Calculated properties

(NO2)SbF6 (Cmmm) by rev-vdW-DF2 => ΔE_f -1.66 eV/atom
ordered In0.6Ga0.4As (C2) by PBEsol => ΔE_f -0.24 eV/atom
MgNb2C (R3m) by PBEsol => ΔE_f -0.33 eV/atom
HfAgSi2 (P4/nmm) by MS2 (remark: doubtful: it includes the strain energy of another functional's geometry) => ΔE_f -0.22 eV/atom
SrNi2Sn2 (C2/m) by r2SCAN => ΔE_f -0.41 eV/atom
NaAc5S8 (I-4) by r²SCAN+rVV10 => ΔE_f -2.45 eV/atom
ordered Ba0.5Ca0.5Mn2P2 (Pm) by HSE06 (remark: doubtful: it includes the strain energy of another functional's geometry) => ΔE_f -0.33 eV/atom
Zn3Se2Te (Cc) by r2SCAN => ΔE_f -0.74 eV/atom
TiTa2Sb (Ama2) by r2SCAN => ΔE_f -0.24 eV/atom
B20 PdAl by r2SCAN => ΔE_f -0.93 eV/atom [expt.: PdAl (phase not stated): formation enthalpy = -0.95 eV/atom]
In3AsSb2 (Imm2) by r2SCAN => ΔE_f -0.28 eV/atom
ordered Sr0.5Ca0.5CO3 (C2/c) by r2SCAN => ΔE_f -2.43 eV/atom
MgAg2Sn (P4/mmm) by LDA => ΔE_f -0.15 eV/atom
Cs2ThBr3Cl2I (Fmm2) by MACE-MPA-0 (machine-learned potential) => ΔE_f -2.05 eV/atom
C13H18N2O7 (P1) by r²SCAN+rVV10 => ΔE_f -0.41 eV/atom
Sr7CaMg2Zn6 (Fmm2) by WC (remark: doubtful: it includes the strain energy of another functional's geometry) => ΔE_f -0.06 eV/atom